Simulation summary

DFT (r2SCAN) predicts that the 99Ru Mössbauer spectrum of ZrCo2RuB [P4/mmm] has an isomer shift against Ru metal (Ru) of -0.12 mm/s, a quadrupole coupling (Ru) of -0.70 mm/s, a field gradient Vzz (Ru) of -8.97 ×10²¹ V/m² and a field gradient's asymmetry (Ru) of 0.00.

RPA, on RPBE's structures gives a (111) slab of YZr5N6 [C2/m] an adsorption energy of CO in the RPA of -1.71 eV.

HSE06+D3 gives Bi2Si3O9 [P63/m] a volume of 13.7 Å³ per atom.

DFT (PBEsol) predicts that HfZr2Hg3 [I4/mmm] has a volume of 20.7 Å³ per atom.

r2SCAN+U predicts that CoCr(BO3)2 [R-3] (T = 300 K) has a frequency below which heat is carried in 100 nm grains (50%) of 185 cm-1 and a frequency below which heat is carried in 100 nm grains (90%) of 332 cm-1.

DFT (r2SCAN) predicts that Ni12Sn3Bi [P4/mmm] has a mean Bader basin volume (Ni) of 11.9 Å³, a mean Bader basin volume (Sn) of 14.9 Å³ and a mean Bader basin volume (Bi) of 17.7 Å³.

DFT (r2SCAN) predicts that Nb5GaB2 [I4/mcm] has a permittivity at 633 nm (ε1) of 3.6 and a permittivity at 633 nm (ε2) of 24.

DFT (r2SCAN) predicts that Y4FePd [C2/c] has a volume of 26.0 Å³ per atom.

HSE06+BSE predicts that BaNiO3 [P63mc] (under biaxial strain of +2% in the (0001) plane) has an energy of the lowest bright exciton of 2.689 eV.

hybrid DFT (HSE06) gives LiAgF4 [C2/c] a calculated band gap of 3.32 eV.

r2SCAN+U gives MnO2 [Fd-3m] a field gradient Vzz (Mn) of -2.70 ×10²¹ V/m², a field gradient's asymmetry (Mn) of 0.00, a quadrupole coupling size (Mn) of 21.5 MHz, a highest NQR line (Mn) of 6.46 MHz, a field gradient Vzz (O) of -3.82 ×10²¹ V/m² and a field gradient's asymmetry (O) of 0.00.

hybrid DFT (HSE06) gives BePo [F-43m] an assured density-of-states mass of the holes in HSE06 of 0.44 mₑ.

DFT (r2SCAN) predicts that Co2RuAl3 [P4/mmm] has a log moment slope with log volume of 6.24 and a hydrostatic bulk modulus of 182 GPa.

DFT (r2SCAN) predicts that La3Ag4Si4 [Immm] has an elastic constant (C11) of 134 GPa, an elastic constant (C12) of 46.9 GPa, an elastic constant (C13) of 59.4 GPa, an elastic constant (C22) of 160 GPa, an elastic constant (C23) of 67.4 GPa and an elastic constant (C33) of 146 GPa.

DFT (r2SCAN) predicts that Mg2HgZnTe4 [Pmm2] (+0.8% biaxial strain in the (100) plane) has a lowest optical phonon at the zone centre (negative if imaginary) of 26.82 cm⁻¹, a mean electronic relative permittivity of 7.074 and a long-wavelength refractive index (mean over directions) of 2.660.

r2SCAN with HSE06 band edges predicts that the point defect V_O in Y6SeO12 [R-3] (18f lattice site located at 0.04, 0.18, 0.89) (remark: further charges may be stable) has a transition level above valence band (+2/+1) of 1.78 eV, a transition level below conduction band (+2/+1) of 2.14 eV, a transition level above valence band (+1/0) of 1.79 eV and a transition level below conduction band (+1/0) of 2.13 eV.

DFT (r2SCAN) predicts that ScMo3 [Immm] has a bulk modulus of 184 GPa.

Eliashberg theory (on r2SCAN's linear response, with PBEsol's spin-orbit correction) predicts that Ir3B2 [Fdd2] has a coherence length without defects in r2SCAN, with any correction for spin-orbit coupling of 125 nm, a product of λ and the phonons' mean square energy in r2SCAN, with any correction for spin-orbit coupling of 434 meV² and a logarithmic mean energy of the phonons that couple in r2SCAN, with any correction for spin-orbit coupling of 16.9 meV.

PET-OMat-S+D3(BJ) (machine-learned potential) gives Y2S2Se [Immm] a lowest optical phonon at the zone centre (negative if imaginary) of 52.55 cm⁻¹, a mean lattice thermal conductivity at 300 K of 6.614 W/(m K) and a mean lattice thermal conductivity at 300 K with a single isotope of each element of 6.670 W/(m K).

DFT (r2SCAN) gives Ti6CrFe5 [Immm] a formation energy of -0.16 eV per atom.

r2SCAN+rVV10 gives P6/mmm YCo5(10-10) on R-3 CaPtF6(01-12) a shortest distance across of 2.00 Å and an interface dipole of -2.36 eV.

r2SCAN+rVV10 with HSE06 band edges predicts that rhombohedral Fe2O3(01-12) covered by β-Ta2N(10-10) (remark: this method failed a lab check: a barrier's change between two metals on one substrate) has an electron barrier of 1.07 eV and a hole barrier of 2.37 eV.

DFT (r2SCAN) predicts that Ba2Mg4AgSn3 [P-4m2] has a plasma frequency of 2.87 eV, a rms Fermi velocity of 4.59 ×10⁵ m/s, a resistivity times mean free path of 37.5 ×10⁻¹⁶ Ω m², a lowest plasma frequency of 1.81 eV, a highest plasma frequency of 3.27 eV and a resistivity times mean free path along best axis of 29.7 ×10⁻¹⁶ Ω m².

HSE06 + spin-orbit coupling predicts that electrons in CuScTe2 [R3m] has a Seebeck coefficient at 300 K (doping 1e+18 per cm³) of -565 μV/K, a Seebeck coefficient at 300 K (doping 1e+19 per cm³) of -368 μV/K, a Seebeck coefficient at 300 K (doping 1e+20 per cm³) of -180 μV/K and a Seebeck coefficient at 300 K (doping 1e+21 per cm³) of -51 μV/K.